Simulation summary

When antifluorite Rb2Te (Fm-3m) is calculated with GGA-PBEsol (remark: without LO-TO splitting), the highest optical phonon frequency at Γ is 83 cm^-1.